## gold silver tin antimonide Au2Ag2SnSb [#25]
DFT-r2SCAN results
unit cell volume: 273.1 Å³
number of formula units Z: 2
volume per atom: 22.76 Å³

## Al3GaN2As2 [#38]
DFT-PBEsol results
conventional cell volume (16 atoms): 252.4 Å³

## cerium antimonide (CeSb) [#123]
r²SCAN+rVV10 results
unit cell volume: 57.54 Å³
number of atoms in the cell: 2

## intermetallic CoFePtNi [#47]
DFT-PBE results
unit-cell volume: 49.76 Å³
number of formula units Z: 1

## Cs3PO3S [#11]
DFT-r2SCAN results
volume of the conventional unit cell (Z = 2): 397.3 Å³

## C5H5FBrN [#11]
PET-OMat-S+D3(BJ) (machine-learned potential) results
unit-cell volume (Z = 2): 324.9 Å³
volume per atom: 12.49 Å³

## intermetallic LaZn [#221]
DFT (LDA) results
volume of the conventional unit cell: 48.34 Å³
number of formula units Z: 1
volume per atom: 24.17 Å³

## rubidium indium antimonide Rb8In27Sb19 [#146]
r²SCAN+rVV10 results
unit cell volume (hexagonal axes, 162 atoms): 5583 Å³

## Ge2H12Ga2N2 [#14]
r²SCAN+rVV10 results
unit cell volume: 436.4 Å³
number of atoms in the cell: 36
volume per atom: 12.12 Å³

## WCo7P2 [I4/mmm]
DFT-r2SCAN results
unit cell volume: 224.8 Å³
number of formula units Z: 2

## MnCo2Al8 [Cmmm]
DFT-r2SCAN results
volume of the unit cell: 358.8 Å³
number of formula units Z: 2

## platinum palladium germanide Pt4Pd5Ge4 [#87]
DFT-r2SCAN results
unit cell volume (Z = 2): 397.5 Å³